First-principles data

Compound & Symmetry & Case & Method & Maximum host-atom displacement Δr$_{max}$ [Å] \\
\hline
tin germanide (SnGe$_{11}$) & Pm & neutral $\mathrm{O_{i}}$, periodic cell with 24 atoms & r2SCAN meta-GGA & 0.421 \\
NaAlP$_{2}$S$_{6}$ & Fdd2 & neutral $\mathrm{Li_{i}}$, periodic cell with 40 atoms & r2SCAN meta-GGA & 0.073 \\
scandium indium nitride (Sc$_{5}$In$_{3}$N$_{8}$) & Fmm2 & neutral $\mathrm{N_{i}}$, periodic cell with 48 atoms & HSE06 hybrid DFT & 0.697 \\
Sr-Mg-In compound Sr$_{2}$MgIn$_{7}$ & P$\bar{4}$m2 & neutral $\mathrm{Sr_{i}}$, periodic cell with 40 atoms & r2SCAN meta-GGA & 2.238 \\
hcp hafnium metal & - & neutral $\mathrm{Hf_{i}}$, periodic cell with 36 atoms & r2SCAN meta-GGA & 0.422 \\
Ca-Cu-Bi compound CaCuBi & P31m & neutral $\mathrm{V_{Ca}}$, periodic cell with 27 atoms & r2SCAN meta-GGA & 0.315 \\
Ba-Sr-Mg compound Ba$_{3}$SrMg$_{4}$ & P4/mmm & neutral $\mathrm{H_{i}}$, periodic cell with 32 atoms & r2SCAN meta-GGA & 0.096 \\
Ga6P3As2Sb & Pm & neutral F interstitial, 24-atom cell & r2SCAN meta-GGA & 0.207 \\
calcium niobium oxide (Ca$_{2}$Nb$_{3}$O$_{8}$) & C2/m & neutral $\mathrm{V_{O}}$ (next to 2 Nb), periodic cell with 26 atoms & r2SCAN meta-GGA & 0.346 \\
AuAsTe$_{4}$ & C2/m & neutral $\mathrm{Te_{i}}$, periodic cell with 36 atoms & r2SCAN meta-GGA & 3.190 \\
Pt3TeS2Se3 & P3m1 & neutral Pt-on-Se antisite (site 2 of 3), 36-atom cell & r2SCAN+D3(BJ) & 0.197 \\